Computed values

Formula, Symmetry, Theory, Remark, Result
Zr2Ag, Cmcm, EAM (force field), doubtful: it relaxed to a cell whose proportions differ from the given one's by over 8%, unit cell volume (12 atoms) 256.7 Å³
elpasolite dipotassium sodium hexafluoroaluminate, -, optB88-vdW, -, unit cell volume (Z = 4) 533.9 Å³; volume per atom 13.35 Å³
LiRhZnGe, F-43m, r²SCAN+rVV10, -, volume of the conventional unit cell (Z = 4) 212.3 Å³; volume per atom 13.27 Å³
InSbO2Te2, Cmmm, MACE-MPA-0 (machine-learned potential), -, unit cell volume (Z = 2) 281.5 Å³
Cu2MgMn4(PO4)6, C2, r²SCAN+U, -, volume of the unit cell (74 atoms) 913.9 Å³
Sn9Si, I-4, GAM, -, unit-cell volume 733.4 Å³; number of formula units Z 2
Ba4Hf3TiO12, Amm2, r²SCAN, -, cell volume V (40 atoms) 570.2 Å³; volume per atom 14.26 Å³
Sn4SSe2Te, Pmmm, LDA, -, unit-cell volume 208.9 Å³; number of formula units Z 1
CdAlH5, Immm, optB88-vdW, -, volume of the conventional unit cell 153.5 Å³; number of formula units Z 2
Sr4N2Se, Cmcm, PBEsol, -, unit cell volume (Z = 4) 654.6 Å³
MnPdAu, P4/nmm, r²SCAN, -, unit cell volume (Z = 2) 95.64 Å³
CeRhAs, Pnma, RPBE, -, unit cell volume (12 atoms) 249.6 Å³; volume per atom 20.80 Å³